Within r2SCAN meta-GGA, orthorhombic Pt₅Cu₂Sn (Pbam) is found to have a ρλ figure of merit along the worst transport axis of 14.3 ×10⁻¹⁶ Ω m².

The (001) facet of tetragonal Sr₂MgZn₄Sn₃ (P4̄m2) (top layer Zn, then MgSn) was studied in r2SCAN meta-GGA, where its work function equals 3.87 eV.

Within r²SCAN+U, double perovskite Ca₂MnWO₆ (for T = 300 K) is found to have an a-axis phonon thermal conductivity κ_ph of 3.8 W/(m K), a lattice thermal conductivity along [010] of 3.5 W/(m K) and a c-axis phonon thermal conductivity k_ph of 3.7 W/(m K).

Within r²SCAN+rVV10 shifted to the HSE06 gap, orthorhombic BaUS₃ (Imma) is found to have a refractive index along the a axis at 589 nm of 2.73 and a b-axis refractive index at 589 nm of 2.61.

hexagonal ZrNiIr (P6₃/mmc) was studied in r2SCAN meta-GGA, where its G-modulus equals 71.0 GPa, its E-modulus equals 192 GPa, its transverse contraction ratio equals 0.36, its density equals 12.7 g/cm^3, its bulk modulus equals 221 GPa and its Ranganathan–Ostoja-Starzewski anisotropy index equals 0.75.

hexagonal YCo₆P₄ (P6̄m2) was studied in r2SCAN meta-GGA, where its ρλ figure of merit along the worst transport axis equals 70.8 ×10⁻¹⁶ Ω m².

Within r²SCAN+U+rVV10, InCrF3 (P-1) is found to have a magnitude of C_Q(Cr) of 6.62 MHz and a frequency of the uppermost Cr NQR line of 3.33 MHz.

hexagonal GdB₂ (P6/mmm) was studied in r2SCAN meta-GGA, where its unscreened plasma frequency equals 5.07 eV, its Fermi-surface rms average of v_F equals 5.36 ×10⁵ m/s, its bulk resistivity × electron mean free path equals 11.5 ×10⁻¹⁶ Ω m², its minimum unscreened plasma frequency equals 4.95 eV, its plasma frequency along the direction where it is highest equals 5.13 eV and its resistivity × MFP along the best axis equals 11.5 ×10⁻¹⁶ Ω m².

SrAu2In4 (Cmmm) was studied in r2SCAN meta-GGA, where its imaginary part of the interband dielectric function at 0.5 eV equals 54, its imaginary part of the interband dielectric function at 0.75 eV equals 52, its imaginary part of the interband dielectric function at 1 eV equals 57, its imaginary part of the interband dielectric function at 1.25 eV equals 55, its imaginary part of the interband dielectric function at 1.5 eV equals 39 and its imaginary part of the interband dielectric function at 2 eV equals 23.

The point defect Hᵢ in hexagonal WMoSe₄ (P6̄m2) (growth conditions most conducive to defect formation) was studied in r²SCAN+rVV10 with HSE06 band edges (remark: further charges may be stable), where its E_form (E_F at midgap) equals 1.61 eV.

Sr-terminated orthorhombic perovskite-structured SrHfO₃ (101) covered by RuAl (110) was studied in r²SCAN+rVV10 with HSE06 band edges, where its E_c − E_F at the interface equals 2.36 eV.

tetragonal Cr₃NiIr₄ (I4/mmm) was studied in r2SCAN meta-GGA, where its max. atomic-sphere spin moment m_s equals 2.54 μ_B.